Simulation summary

compound & space group & system & method & remark & result \\
\hline
Ag$_{2}$Mo$_{3}$OSe$_{6}$ & P$\bar{6}$2m & - & DFT-r2SCAN & - & mean Bader atomic volume of silver 23.3 Å^3; mean Bader atomic volume of molybdenum 14.0 Å^3; mean Bader atomic volume of oxygen 17.5 Å^3; mean Bader atomic volume of selenium 21.4 Å^3 \\
a-La$_{2}$O$_{3}$ & - & Gd-on-La substitution & DFT-HSE06 & this method failed its lab check; a learned potential made the glass & standard deviation of the (+1/0) trap level above E$_{V}$ among sites 0.27 eV \\